## Ba3Ir (space group Cmcm)
r2SCAN, from the Fermi surface results
r2SCAN mean plasma frequency ω<sub>p</sub>: 2.61 eV